First-principles data

PBEsol run on MgAgP (P4/nmm) finished: unit-cell volume = 103.8 Å³, number of formula units Z = 2, volume per atom = 17.30 Å³
PBEsol run on gold (Au) finished: unit-cell volume (4 atoms) = 67.85 Å³
PBE run on ruthenium iridium nickel silicide (RuIrNi2Si8) (P4/mmm, No. 123) finished: unit-cell volume (Z = 1) = 172.5 Å³, volume per atom = 14.38 Å³
r2SCAN run on dithallium tritelluride (Tl2Te3) (Cc, No. 9) finished: unit-cell volume (20 atoms) = 731.8 Å³, volume per atom = 36.59 Å³